DFT results

compound, symmetry, method, remark, magnetic moment [μB/formula unit]
CdNi3O4, #12, PBEsol, -, 0.00
N20Zr19, #87, r2SCAN, -, 0.00
CaPuGe2O7, C2, r²SCAN+U, -, 4.00
AlNb5Sb2, #140, r2SCAN, -, 0.00
GeSc, #63, r2SCAN, -, 0.00
C4Cr2MoSi, #156, PBEsol, another spin order may be lower, 2.59
CoNi2Pd, #123, r2SCAN, -, 3.93
Co2NiPd4Pt, #6, PBEsol, another spin order may be lower, 6.07